Simulation summary

formula & space group & functional & remark & net moment per formula unit [μB] \\
\hline
monoclinic FeTeO4F & C2/c & DFT-r2SCAN & not the ground state & 5.00 \\
tetragonal Ca2Mg2As2O & I4/mmm & r2SCAN+rVV10 & - & 0.00 \\
trigonal YZnAlGe2 & P3m1 & DFT-r2SCAN & - & 0.00 \\
monoclinic MnSbSe2I & C2/m & r2SCAN+rVV10 & - & 0.00 \\
hexagonal Na6MnO4 & P63mc & DFT-r2SCAN & other calculations of this phase find no net moment & 5.00 \\
trigonal Ti3Ge2N4 & P-3m1 & DFT-r2SCAN & - & 0.00 \\
orthorhombic NaTa2O4N & Cmmm & r2SCAN+rVV10 & - & 0.00 \\
FeCoP & F-43m & DFT-r2SCAN & - & 4.00 \\
monoclinic PbF4 & C2/c & DFT-PBE & - & 0.00 \\
rhombohedral La2CoNiO6 & R-3 & mBEEF & - & 3.00 \\
rhombohedral BaNi2(AsO4)2 & R-3 & r2SCAN+U & - & 0.00 \\
FeCu9Zn2 & P4/mmm & DFT-r2SCAN & another spin order may be lower & 3.21 \\
tetragonal Mn2Ir4AlGe & P4/mmm & DFT-r2SCAN & - & 9.08 \\
orthorhombic YbCrO3 & Pnma & DFT-HSE06 & - & 0.00 \\
trigonal CaNi2Ge2 & P-3m1 & DFT-r2SCAN & - & 0.00 \\
orthorhombic MgNiSiO4 & Imma & r2SCAN+U & - & 0.00 \\
cubic CaRh & Pm-3m & DFT-r2SCAN & - & 0.00 \\
BaMgSnWO6 & R3m & DFT-r2SCAN & - & 0.00 \\
orthorhombic YRhGe2 & Cmcm & DFT-r2SCAN & - & 0.00 \\
Ti4MoGe3 & P6322 & DFT-r2SCAN & - & 0.00 \\
orthorhombic V4Fe2Si5 & Ibam & DFT-r2SCAN & - & 5.01 \\
cubic Lu5Mg24 & I-43m & DFT-r2SCAN & - & 0.66 \\
Co3Pd2Fe3 & P3m1 & DFT (LDA) & doubtful; another spin order may be lower & 4.16 \\
tetragonal BaSrCu2S3 & I4mm & DFT-r2SCAN & - & 0.00 \\